Calculated properties

When double perovskite Ca2AlTaO6 (start: r²SCAN) is calculated with G0W0@r2SCAN, the least direct gap by G0W0 from r2SCAN is 6.75 eV and the excess of the least direct gap over the band gap by G0W0 from r2SCAN is 0.08 eV.

We ran G0W0@r2SCAN on zinc-blende GeSi (F-43m) (start: r²SCAN) and found that its least direct gap by G0W0 from r2SCAN is 2.61 eV and its excess of the least direct gap over the band gap by G0W0 from r2SCAN is 1.35 eV.

When In3GaN4 (Cm) is calculated with G0W0@r2SCAN, the least direct gap by G0W0 from r2SCAN is 0.88 eV and the excess of the least direct gap over the band gap by G0W0 from r2SCAN is 0.00 eV.